{"formula": "Ba4TeS3", "sg": "Pm-3m", "xc": "PBEsol", "transverse speed of sound in a polycrystal [km/s]": 2.239, "elastic Debye temperature [K]": 227.6}
{"formula": "wurtzite SiGe", "sg": "#186", "xc": "PBEsol", "transverse speed of sound in a polycrystal [km/s]": 3.805, "elastic Debye temperature [K]": 452.7}
{"formula": "Lu2VAsO8", "sg": "I-4m2", "xc": "PET-OMAD-S (machine-learned potential)", "transverse speed of sound in a polycrystal [km/s]": 2.872, "elastic Debye temperature [K]": 406.0}
{"formula": "rhombohedral GaBAsSb", "sg": "#160", "case": "+2.4% biaxial strain in the (0001) plane", "xc": "PBEsol", "transverse speed of sound in a polycrystal [km/s]": 3.169, "elastic Debye temperature [K]": 376.7}